Crystal & Space group & Functional & Remark & Result \\
\hline
Hf$_2$TiNi & P4mm & r2SCAN & - & unit cell volume 70.30 Å³; number of atoms in the cell 4 \\
PdNiCu4Ga4 & P4mm & SevenNet-0 (machine-learned potential) & doubtful: it relaxed to a cell whose proportions differ from the given one's by over 8% & volume of the unit cell 135.2 Å³; number of formula units Z 1 \\
K3Np2PuSe6 & C2/m & r²SCAN+rVV10 & - & cell volume 724.8 Å³; number of atoms in the cell 24 \\
In$_6$Te$_3$Se$_2$S & Cm & PBE+D3(BJ) & - & cell volume (24 atoms) 761.3 Å³ \\
Sr$_2$Al$_3$Sn & R$\bar{3}$m & MACE-MPA-0 (machine-learned potential) & - & conventional cell volume (hexagonal axes) 449.4 Å³; number of atoms in the cell 18; volume per atom 24.97 Å³ \\
Ba2InO4 & I4/mmm & SevenNet-l3i5 (machine-learned potential) & - & conventional cell volume (Z = 2) 250.5 Å³ \\
yttrium nickel borocarbide & I4/mmm & PET-MAD-S 1.6 (machine-learned potential) & - & conventional cell volume 129.8 Å³; number of atoms in the cell 12 \\
MgAu$_2$O$_4$ & I4$_1$/a & r²SCAN+rVV10 & - & unit cell volume (28 atoms) 422.8 Å³ \\
Mg$_2$PbHg$_2$Te$_5$ & R3m & PET-MAD-S 1.6 (machine-learned potential) & - & unit-cell volume (hexagonal axes, Z = 3) 1108 Å³; volume per atom 36.94 Å³ \\
Ti$_3$F$_6$Br$_2$Cl$_4$ & C2/m & r²SCAN+D3(BJ)-ATM & - & volume of the unit cell (30 atoms) 699.4 Å³ \\
Ta6GaSn & P-6m2 & PET-OMat-S (machine-learned potential) & - & unit cell volume 146.5 Å³; number of formula units Z 1; volume per atom 18.32 Å³ \\
Sc$_2$Ta$_4$Sn$_3$C$_3$ & C2/c & r2SCAN & - & volume of the conventional unit cell (48 atoms) 773.8 Å³ \\
MgZn$_4$O$_5$ & Immm & MACE-MPA-0 (machine-learned potential) & - & cell volume (20 atoms) 201.6 Å³; volume per atom 10.08 Å³ \\
KNO2 & Imm2 & rVV10 & - & cell volume 143.8 Å³; number of atoms in the cell 8; volume per atom 17.98 Å³ \\
diselenium pentoxide & P2$_1$/c & r²SCAN+rVV10 & - & volume of the conventional unit cell (Z = 4) 424.5 Å³; volume per atom 15.16 Å³ \\
CaZn$_2$La & Fm$\bar{3}$m & r²SCAN+D4 & - & cell volume V (Z = 4) 402.9 Å³; volume per atom 25.18 Å³ \\
InGa2P2As & P3m1 & GFN1-xTB (tight binding) & - & unit cell volume (Z = 1) 142.0 Å³ \\
Y$_2$ZrZn & P4mm & PBEsol & - & conventional cell volume 96.51 Å³; number of atoms in the cell 4 \\
LiCuIn4P2S4 & Pmn21 & PBEsol & - & unit-cell volume 545.9 Å³; number of formula units Z 2; volume per atom 22.74 Å³ \\
TaVC$_2$ & P6$_3$mc & PBEsol & - & cell volume V (Z = 2) 95.93 Å³; volume per atom 11.99 Å³ \\
Cu$_2$InAlO$_4$ & C2/m & PBEsol & - & volume of the unit cell 188.8 Å³; number of formula units Z 2 \\
BiAlO$_3$ & R$\bar{3}$c & MACE-MPA-0 (machine-learned potential) & - & unit cell volume (hexagonal axes, 30 atoms) 335.1 Å³ \\
Sc$_2$GaAl$_5$ & P4/mmm & r2SCAN & - & cell volume V 135.6 Å³; number of formula units Z 1 \\
VCo5Ga6 & Immm & r2SCAN & - & cell volume V 290.7 Å³; number of formula units Z 2; volume per atom 12.11 Å³ \\